Simulation summary

r2SCAN with HSE06 band edges predicts that S on O's site in Sr3O(CO4) (space group I4/mcm) (site 16l at 0.12 0.62 0.33, in the growth that favours it most) has a defect formation enthalpy with the Fermi energy at midgap of 2.35 eV.
r2SCAN with HSE06 band edges gives V_{O} in CsK2Ho(PO4)2 (space group P-3m1) (2d site at (1/3, 2/3, 0.92), at the chemical potential limit minimizing the defect formation energy) (remark: further charges may be stable) a defect formation enthalpy with the Fermi energy at midgap of 0.65 eV.
r2SCAN with HSE06 band edges predicts that V_{O} in K2SnS6O21 (space group P-3) (Wyckoff site 6g, x = 0.18, y = 0.75, z = 0.47, growth conditions minimizing the defect's E_form) (remark: further charges may be stable) has a defect formation enthalpy with the Fermi energy at midgap of 0.53 eV.
r2SCAN with HSE06 band edges predicts that Li_{i} in Li2MgBr4 (space group Cmmm) (in the growth regime where the defect forms most readily) (remark: further charges may be stable) has a defect formation enthalpy with the Fermi energy at midgap of -0.66 eV.
r2SCAN with HSE06 band edges predicts that Si on B's site in HoAl3(BO3)4 (space group R32) (site 9e at 0.44 0 0.5, in the growth that favours it most) (remark: further charges may be stable) has a defect formation enthalpy with the Fermi energy at midgap of 1.34 eV.
r2SCAN+rVV10 with HSE06 band edges gives V_{Mg} in MgHg2CdTe4 (space group I-42m) (in the growth regime where the defect forms most readily) (remark: further charges may be stable) a defect formation enthalpy with the Fermi energy at midgap of 1.06 eV.
r2SCAN+rVV10 with HSE06 band edges gives S on Se's site in Ba5Se4S (space group Immm) (site 4j at 0.5 0 0.1, in the growth that favours it most) a defect formation enthalpy with the Fermi energy at midgap of 0.14 eV.
r2SCAN+rVV10 with HSE06 band edges predicts that V_{F} in SrSbS2F (space group P-1) (Wyckoff position 2i (0.0, 0.25, 1.0), at the chemical potential limit that most favours the defect) has a defect formation enthalpy with the Fermi energy at midgap of 0.14 eV.
r2SCAN with HSE06 band edges predicts that O on Sb's site in Ti2Pd2AlSb (space group I-42d) (in the growth that favours it most) (remark: further charges may be stable) has a defect formation enthalpy with the Fermi energy at midgap of 5.44 eV.
r2SCAN+rVV10 with HSE06 band edges gives Br_{Se} in δ-GaSe (2a site (0, 0, 0.36), most favorable growth conditions for the defect) a defect formation enthalpy with the Fermi energy at midgap of 1.07 eV.
r2SCAN+rVV10 with HSE06 band edges predicts that Fe on Cd's site in Cd2SeS (space group P-4m2) (in the growth that favours it most) has a defect formation enthalpy with the Fermi energy at midgap of 0.34 eV.
r2SCAN with HSE06 band edges gives Li on Ca's site in CaMgGe2O6 (space group C2/c) (in the growth that favours it most) a defect formation enthalpy with the Fermi energy at midgap of 0.55 eV.
r2SCAN with HSE06 band edges predicts that Y_{i} in Y3IrO6 (space group R-3) (in the growth regime where the defect forms most readily) has a defect formation enthalpy with the Fermi energy at midgap of 4.66 eV.
r2SCAN+rVV10 with HSE06 band edges predicts that C_{As} in CdIn2GeAs4 (space group I-42m) (in the growth regime where the defect forms most readily) has a defect formation enthalpy with the Fermi energy at midgap of 2.86 eV.
r2SCAN with HSE06 band edges gives Y_{i} in cubic KY3F10 (in the growth regime where the defect forms most readily) a defect formation enthalpy with the Fermi energy at midgap of -3.22 eV.
r2SCAN with HSE06 band edges gives interstitial H in MnP4 (space group Cc) (in the growth that favours it most) a defect formation enthalpy with the Fermi energy at midgap of 1.44 eV.
r2SCAN with HSE06 band edges predicts that interstitial O in Pb3GeO5 (space group P21) (in the growth that favours it most) (remark: further charges may be stable) has a defect formation enthalpy with the Fermi energy at midgap of 1.40 eV.
r2SCAN with HSE06 band edges gives F_{O} in double perovskite La2MgTiO6 (4e site at (0.33, 0.22, 0.04), most favorable growth conditions for the defect) (remark: further charges may be stable) a defect formation enthalpy with the Fermi energy at midgap of -1.10 eV.
r2SCAN with HSE06 band edges predicts that Cl_{O} in andalusite (Al2SiO5) (Wyckoff site 4g, x = 0.42, y = 0.64, z = 0, growth conditions minimizing the defect's E_form) has a defect formation enthalpy with the Fermi energy at midgap of 1.55 eV.
r2SCAN with HSE06 band edges predicts that V_{O} in CsSb(PO4)2 (space group P-3) (2d site at (1/3, 2/3, 0.15), at the chemical potential limit minimizing the defect formation energy) (remark: further charges may be stable) has a defect formation enthalpy with the Fermi energy at midgap of 2.19 eV.
r2SCAN+rVV10 with HSE06 band edges predicts that As_{Ga} in Ga5As3Se3 (space group Pmm2) (1a site (0, 0, 0), most favorable growth conditions for the defect) has a defect formation enthalpy with the Fermi energy at midgap of 1.70 eV.
r2SCAN+rVV10 with HSE06 band edges predicts that Li_{Mg} in chalcopyrite MgSnSb2 (in the growth regime where the defect forms most readily) has a defect formation enthalpy with the Fermi energy at midgap of 0.68 eV.
r2SCAN with HSE06 band edges predicts that N_{Ge} in antifluorite Mg2Ge (space group Fm-3m) (in the growth regime where the defect forms most readily) has a defect formation enthalpy with the Fermi energy at midgap of 2.47 eV.
r2SCAN with HSE06 band edges gives Cl_{O} in BaNb2O4 (space group Pbcm) (4d (0.48, 0.65, 0.25), growth limit minimizing the defect's ΔH_f) a defect formation enthalpy with the Fermi energy at midgap of 2.83 eV.